monoclinic Ni3PdGe2Si2 (space group Pm, No. 6) by PET-OMat-S (machine-learned potential) => conventional cell volume (8 atoms) 109.3 Å³
hexagonal Pr5Si3O9N3 (space group P63/m, No. 176) by r2SCAN => unit cell volume 603.6 Å³, number of atoms in the cell 40
monoclinic WYN3 (space group P21/m, No. 11) by PBEsol => unit-cell volume (10 atoms) 153.8 Å³
Si3P4 (space group I-43d) by PET-MAD-S 1.6 (machine-learned potential) => conventional cell volume (Z = 4) 523.4 Å³, volume per atom 18.69 Å³
SrRhGeSi2 (space group I4mm) by PET-OMat-S (machine-learned potential) => cell volume V 190.7 Å³, number of formula units Z 2
tetragonal Al36Au17Pd (space group P4/mmm, No. 123) by r2SCAN => unit cell volume 974.7 Å³, number of atoms in the cell 54, volume per atom 18.05 Å³
ScTe (space group P63/mmc) by optB88-vdW => cell volume 204.2 Å³, number of atoms in the cell 8
rhombohedral MnGe3I8 (space group R-3m, No. 166) by r2SCAN+U+rVV10 => conventional cell volume (hexagonal axes) 1272 Å³, number of formula units Z 3
monoclinic ordered Sn0.5Si0.5O2 (space group P21/c, No. 14) by PBEsol => unit cell volume (12 atoms) 118.2 Å³
CsAu (space group Pm-3m) by r2SCAN => unit-cell volume (Z = 1) 78.39 Å³
AgAlSe2 (space group R-3m) by PET-MAD-S 1.6 (machine-learned potential) => unit cell volume (hexagonal axes) 278.7 Å³, number of atoms in the cell 12
tetragonal ordered Mo0.25W0.75O3 (space group P4, No. 75) by HSE06 => unit cell volume (16 atoms) 219.7 Å³
orthorhombic LuTaO4 (lutetium orthotantalate) (space group Immm, No. 71) by MACE-MPA-0+D3(BJ) (machine-learned potential) => unit-cell volume 614.0 Å³, number of atoms in the cell 48
tetragonal InSrBa4 (space group P4/mmm, No. 123) by r2SCAN => unit cell volume (6 atoms) 337.0 Å³
zinc-blende cadmium(II) telluride (space group F-43m, No. 216) by PBEsol => unit-cell volume 273.5 Å³, number of formula units Z 4
orthorhombic Pt3Pd3Fe2 (space group Fmmm, No. 69) by SevenNet-l3i5 (machine-learned potential) (remark: not the ground state) => unit cell volume (32 atoms) 473.9 Å³
trigonal Au2AcKAs2 (space group P-3m1, No. 164) by r2SCAN+rVV10 => volume of the conventional unit cell (6 atoms) 155.9 Å³
orthorhombic Al3BSb4 (space group Amm2, No. 38) by LDA => unit-cell volume 408.3 Å³, number of formula units Z 2, volume per atom 25.52 Å³
monoclinic Ag4Zr (space group C2/m, No. 12) by PBEsol (remark: doubtful: it relaxed to a cell whose proportions differ from the given one's by over 8%) => cell volume 175.2 Å³, number of atoms in the cell 10, volume per atom 17.52 Å³
tetragonal In2CdGeN4 (space group I-42m, No. 121) by vdW-DF2 => volume of the unit cell (16 atoms) 252.7 Å³, volume per atom 15.80 Å³
monoclinic ordered Na0.5Li0.5Ca2SbO (space group P2/m, No. 10) by r2SCAN+rVV10 => unit-cell volume (10 atoms) 204.2 Å³, volume per atom 20.42 Å³
cubic NaAu (sodium auride) (space group Fd-3m, No. 227) by MACE-MPA-0 (machine-learned potential) => volume of the unit cell 332.1 Å³, number of atoms in the cell 16
orthorhombic Y3GeN3O2 (space group Fmm2, No. 42) by MACE-MPA-0 (machine-learned potential) => unit-cell volume 946.5 Å³, number of atoms in the cell 72, volume per atom 13.15 Å³
delafossite palladium cobalt oxide by BEEF-vdW => unit cell volume (hexagonal axes) 129.7 Å³, number of formula units Z 3